Pb$_{2}$CuUS$_{5}$ (lead copper uranium sulfide) (space group Cmc2$_{1}$, #36); r2SCAN; Pb 6s orbital occupancy per atom 1.9; centre of gravity of the occupied Pb 6s states with respect to the top of the valence band -7.42 eV; Pb 6p orbital occupancy per atom 1.4; Cu 3d orbital occupancy per atom 9.6; centre of gravity of the occupied Cu 3d states with respect to the top of the valence band -1.96 eV; U 6d orbital occupancy per atom 2.6
BaMgRhIn$_{3}$ intermetallic (space group Pmma, #51); r2SCAN; L* (CIELAB colour) 79; a* (CIELAB colour) 1; b* value 2; CIELAB chroma C* 2